DFT results

Compound  Symmetry  Functional  Result
In(IO3)2(OH)·H2O  No. 2  r²SCAN+rVV10 and r²SCAN  vibrational frequency with the highest IR intensity 3074 cm^-1; intensity of the strongest infrared line 2474 km/mol; IR intensity summed over all modes 10525 km/mol; wavenumber of the highest-lying longitudinal polar phonon 3755 cm^-1
Ta4BAs  No. 124  r2SCAN  minimum tantalum–boron bond distance d_min 2.43 Å; closest As–As contact distance 2.58 Å